We ran HSE on TlRh(SO4)2 [C2/m] and found that its calculated band gap is 3.30 eV.